DFT results

According to r²SCAN, harmonic, at constant volume, monoclinic Sc₂Ti₂O₇ (space group C2/m, #12) has a r²SCAN-calculated harmonic lattice heat capacity C_v at 298 K of 204 J/(mol K).
According to r²SCAN+rVV10, harmonic, at constant volume, Mg2HgCdSe4 (space group I-42m) has a r²SCAN-calculated harmonic lattice heat capacity C_v at 298 K of 188.0 J/(mol K).